At the r2SCAN+U and HSE06 level, Li2CrF6 [P21/c] shows a highest polar LO phonon frequency of 735 cm⁻¹.
At the r2SCAN level, X2 phase YSO shows a highest polar LO phonon frequency of 1050 cm⁻¹.
At the r2SCAN level, AuInS2 [R-3m] shows a highest polar LO phonon frequency of 391 cm⁻¹.
In experiments on ZrO2 (Fm-3m), the zone-centre LO phonon is 680 cm⁻¹ (fluorite). According to r2SCAN, fluorite zirconium dioxide has a highest polar LO phonon frequency of 665 cm⁻¹.
According to r2SCAN+U and HSE06, K2NiF4-type potassium tetrafluoromanganate(II) has a highest polar LO phonon frequency of 496 cm⁻¹.
At the r2SCAN level, YSc(AsO4)2 [I-4m2] shows a highest polar LO phonon frequency of 956 cm⁻¹.
At the r2SCAN level, witherite (BaCO3) [Pnma] shows a highest polar LO phonon frequency of 1532 cm⁻¹.
According to r2SCAN, Ca3Si2As4 [P21/c] has a highest polar LO phonon frequency of 492 cm⁻¹.
At the r2SCAN and r2SCAN+rVV10 level, InSnF3 [Cm] shows a highest polar LO phonon frequency of 479 cm⁻¹.
According to r2SCAN and r2SCAN+rVV10, Ag2MgGeTe4 [I-42m] has a highest polar LO phonon frequency of 260 cm⁻¹.
At the r2SCAN and PBEsol+U level, Zn2Fe2OTe3 [P-4m2] shows a highest polar LO phonon frequency of 349 cm⁻¹.
At the r2SCAN and r2SCAN+rVV10 level, Zr2Se3S3 [Pm] shows a highest polar LO phonon frequency of 530 cm⁻¹.
According to r2SCAN and r2SCAN+rVV10, Ba2P2S6 (barium hexathiohypodiphosphate) [P21/c] has a highest polar LO phonon frequency of 623 cm⁻¹.
At the r2SCAN level, trigonal potassium fluorogermanate shows a highest polar LO phonon frequency of 646 cm⁻¹.
According to r2SCAN+rVV10 and HSE06, C10H8CoN6O4S2 [P-1] has a highest polar LO phonon frequency of 3228 cm⁻¹.
At the r2SCAN+U and HSE06 level, BaCoO2 [P3121] shows a highest polar LO phonon frequency of 630 cm⁻¹.
At the r2SCAN+U and HSE06 level, helvite (Be3Mn4Si3O12S) shows a highest polar LO phonon frequency of 1025 cm⁻¹.
According to r2SCAN+U, AgCoPdO4 [Imma] has a highest polar LO phonon frequency of 649 cm⁻¹.
At the PBEsol+U level, manganese aluminum oxide spinel shows a highest polar LO phonon frequency of 788 cm⁻¹.
At the r2SCAN and r2SCAN+rVV10 level, BaSr3S4 [Cmmm] shows a highest polar LO phonon frequency of 286 cm⁻¹.
At the r2SCAN and r2SCAN+rVV10 level, Sn2TeS3 [C2/m] shows a highest polar LO phonon frequency of 324 cm⁻¹.
According to r2SCAN, beta-barium tetraborate has a highest polar LO phonon frequency of 1348 cm⁻¹.
At the r2SCAN and r2SCAN+rVV10 level, AgCdAlTe3 [Cm] shows a highest polar LO phonon frequency of 346 cm⁻¹.
At the r2SCAN+rVV10 and HSE06 level, K2MnS2 [Ibam] shows a highest polar LO phonon frequency of 330 cm⁻¹.